Calculated properties

Crystal & Symmetry & Theory & Remark & Result \\
\hline
B1 O4 P1 & Pc & DFT (r2SCAN) & - & cell volume V (Z = 2) 124.7 Å³ \\
YNiZn3 & P21/m & DFT (r2SCAN) & - & unit cell volume (Z = 2) 167.1 Å³ \\
beta-GaSe & P63/mmc & PET-OMat-S+D3(BJ) (machine-learned potential) & - & cell volume 196.6 Å³; number of atoms in the cell 8 \\
Br3 Hg2 Te1 & P2_1/c & r2SCAN+D4 & - & cell volume (Z = 4) 755.5 Å³ \\
ordered NaAgBr1.5I0.5 & C2 & DFT-PBEsol & - & volume of the conventional unit cell 529.0 Å³; number of atoms in the cell 16; volume per atom 33.06 Å³ \\
B8 Fe1 Mg3 & Cmmm & DFT (r2SCAN) & doubtful & unit cell volume 217.3 Å³; number of atoms in the cell 24; volume per atom 9.053 Å³ \\
Ag2 Pd5 Sc1 & I4/mmm & MACE-MPA-0 (machine-learned potential) & - & conventional cell volume (16 atoms) 263.9 Å³; volume per atom 16.49 Å³ \\
Bi2 S4 Sn1 & Pnma & DFT (r2SCAN) & - & volume of the conventional unit cell (28 atoms) 731.6 Å³ \\
rock-salt HgS & Fm-3m & r2SCAN+D3(BJ) & - & unit cell volume 166.0 Å³; number of formula units Z 4 \\
La3 O6 Tl1 & Cmc2_1 & DFT (r2SCAN) & - & unit cell volume 666.4 Å³; number of atoms in the cell 40 \\
SrCa3Pt4Ga2 & C2 & DFT-PBEsol & - & unit cell volume 425.6 Å³; number of formula units Z 2 \\
TaWB2 & R-3m & MACE-MPA-0 (machine-learned potential) & - & volume of the unit cell (hexagonal axes) 139.7 Å³; number of formula units Z 3 \\
ScSi2NbTe8 & Cm & DFT-PBEsol & - & unit cell volume (Z = 2) 644.4 Å³; volume per atom 26.85 Å³ \\
Ta2 V1 W3 & Cmmm & SevenNet-0 (machine-learned potential) & - & cell volume V (Z = 2) 196.6 Å³ \\
Br4 Cl2 Hf1 Na2 & C2/m & DFT-PBEsol & doubtful: two programs disagree under PBEsol & conventional cell volume (Z = 2) 532.9 Å³ \\
Au1 Ba1 La1 Se3 & Cmcm & r2SCAN+rVV10 & - & unit cell volume 676.8 Å³; number of atoms in the cell 24; volume per atom 28.20 Å³ \\
Ir1 Li1 Si1 Ti1 & F-43m & DFT (r2SCAN) & - & cell volume V 211.6 Å³; number of atoms in the cell 16 \\
Li1 Lu1 Ni1 Sn1 & F-43m & MACE-MPA-0 (machine-learned potential) & - & unit cell volume (16 atoms) 268.4 Å³ \\
Cr1 Mn1 Ti2 & Fm-3m & DFT (r2SCAN) & - & unit cell volume 226.1 Å³; number of formula units Z 4 \\
Ba2 Sn1 Te3 & P-3m1 & DFT (r2SCAN) & - & volume of the conventional unit cell (6 atoms) 241.4 Å³ \\
Ag1 Li3 Lu4 Te8 & P-3m1 & DFT (LDA) & - & unit-cell volume (Z = 1) 406.3 Å³ \\
Ga2 Pt2 Zn1 & P-3m1 & DFT (r2SCAN) & - & conventional cell volume (Z = 1) 80.77 Å³; volume per atom 16.15 Å³ \\
Mg1 Pb2 Sn1 Te4 & R3m & DFT (r2SCAN) & - & cell volume (hexagonal axes) 772.0 Å³; number of formula units Z 3; volume per atom 32.17 Å³ \\
Ca6 O8 Ti1 & Fm-3m & DFT (r2SCAN) & - & volume of the conventional unit cell 834.6 Å³; number of atoms in the cell 60 \\